Ru2Ir2Co [Immm] by rMS-RPBEl (remark: another spin order may be lower) -> magnetic moment 1.20 μB/formula unit
orthorhombic CsRbBr4Cl2 [Pmn21, no. 31] by r2SCAN+rVV10 -> magnetic moment per formula unit 0.00 μB
tetragonal cesium calcium fluoride (Cs3Ca2F7) [I4/mmm, no. 139] by r2SCAN meta-GGA -> total magnetic moment 0.00 μB/formula unit
cubic perovskite thallium manganese chloride by DFT (PBE) -> net moment 0.00 μB/formula unit
rhombohedral Sb2Te2S [R-3m, no. 166] by r2SCAN+D4 -> total magnetic moment per formula unit 0.00 μB
Lu3RhPd2Ga3 [P-62m] by r2SCAN meta-GGA -> magnetic moment per formula unit 0.00 μB
DyS [Fm-3m] by r2SCAN meta-GGA (remark: 4f moments left out) -> net magnetic moment 0.00 μB per formula unit
cubic copper aluminum chromium sulfide (CuAlCr4S8) [F-43m, no. 216] by DFT (PBE) (remark: other calculations of this phase find no net moment) -> magnetic moment 12.00 μB/formula unit
BeAl2GeN4 [Pmn21] by r2SCAN meta-GGA -> net moment 0.00 μB/formula unit
tetragonal barium titanium ruthenium oxide (Ba2TiRuO6) [P4/mmm, no. 123] by DFT (PBE) (remark: doubtful; another spin order may be lower) -> total magnetic moment 0.70 μB per formula unit
monoclinic copper molybdenum oxide (Cu2MoO5) [C2/m, no. 12] by DFT (PBEsol) -> net moment 0.23 μB/formula unit
tetragonal vanadium gallium carbide (V6Ga2C) [I4/mmm, no. 139] by r2SCAN meta-GGA -> total magnetic moment 0.00 μB per formula unit
SrMnO3 [Pm-3m] by r2SCAN meta-GGA -> magnetic moment per formula unit 0.00 μB
orthorhombic rubidium bismuth cobalt oxide (RbBiCo2O5) [Cmc21, no. 36] by r2SCAN+rVV10 -> total magnetic moment 0.00 μB/formula unit
rhombohedral intermetallic Pt9Ag17Hg [R3m, no. 160] by r2SCAN meta-GGA -> magnetic moment 0.00 μB/formula unit
Fe7Pt8Co [Cmmm] by DFT (PBE) (remark: another spin order may be lower) -> net magnetic moment 24.77 μB per formula unit
tetragonal intermetallic Mn5FeCo4 [P4/mmm, no. 123] by SOGGA -> magnetic moment per formula unit 18.93 μB
FeGaBSe4 [I-4] by r2SCAN meta-GGA -> magnetic moment per formula unit 0.00 μB
tetragonal palladium platinum antimonide (PdPt4Sb2) [P4/mmm, no. 123] by r2SCAN+rVV10 -> magnetic moment 0.00 μB/formula unit
tetragonal MnFe2O2F4 [P-421m, no. 113] by r2SCAN+U -> magnetic moment 0.00 μB/formula unit
Bi7Cu16MnO32 [C2] by r2SCAN+U -> net magnetic moment 0.00 μB per formula unit
Fe6Au13Al7 [R-3] by DFT (PBE) -> net magnetic moment 0.00 μB per formula unit
cubic manganese tungstate [F-43m, no. 216] by DFT (PBE) -> total magnetic moment per formula unit 0.00 Bohr magnetons
Ni6CrO8 [Fm-3m] by r2SCAN+U+rVV10 (remark: the magnetic order is undecided) -> net magnetisation 2.00 μB per formula unit